formula; symmetry; case; theory; remark; result
KY2MnO5; Immm; -; r2SCAN+U; -; volume 13.5 Å³ per atom
Ba4CrNb3O12; Im-3m; -; r2SCAN+U; -; "log moment slope with log volume 0.46; hydrostatic bulk modulus 175 GPa"
CaO(100) (Fm-3m) grown on Y2Si2O7(110) (C2/m); -; -; r2SCAN+rVV10; -; "work of separation 1.21 J/m²; shortest distance across 2.29 Å; interface dipole -1.39 eV"
AgSO4·H2O; P-1; -; r²SCAN; -; "elastic constant (C44) 14.6 GPa; elastic constant (C55) 15.2 GPa; elastic constant (C66) 25.0 GPa; elastic constant (C14) 5.5 GPa; elastic constant (C15) 0.6 GPa; elastic constant (C16) 3.6 GPa"
hexagonal GaN; -; nearest-neighbor C_Ga–F_i pair; HSE06; "C_Ga–F_i can rearrange into a lower defect; shallow levels aren't counted"; lowest stable charge 0 e
Ba2IrO4; I4/mmm; Ag at infinite dilution; r²SCAN; "it replaces Ir; with a chemical potential of -0.37 eV for the replaced atom"; heat of solution from its element 0.85 eV
BaSbO3; R-3; -1.5% biaxial strain in the (11-20) plane; SevenNet-0 (machine-learned potential); -; lowest optical phonon at the zone centre (negative if imaginary) 35.70 cm⁻¹
Sc3ZnAl3Si2; P-62m; -; r²SCAN; -; "mean Bader charge (Sc) 1.46 e; mean Bader charge (Zn) -2.10 e; mean Bader charge (Al) 0.93 e; mean Bader charge (Si) -2.54 e"
KGdF4; Pnma; -; r2SCAN shifted to the HSE06 gap; -; "onset of direct absorption at 1 per μm 9.52 eV; calculated onset above band gap 0.11 eV; onset of direct absorption at 10 per μm 9.83 eV; direct absorption at 589 nm 0.00 per μm; efficiency of an ideal solar cell 0.5 μm thick by direct absorption 0.0 %"
Fr2NpCl6; P-3m1; -; r2SCAN+rVV10 shifted to the HSE06 gap; -; "refractive index at 589 nm (across c) 1.77; refractive index at 589 nm (along c) 1.76"
AgAu2Sn4; C2/m; -; r²SCAN; -; states at the Fermi level 0.35 per eV per atom
Mg3Ir; P6_3/mmc; -; r²SCAN; -; "shear modulus 32.5 GPa; Young's modulus 86.2 GPa; Poisson ratio 0.33; density 5.98 g/cm³; hydrostatic bulk modulus 83.0 GPa; universal anisotropy index 0.69"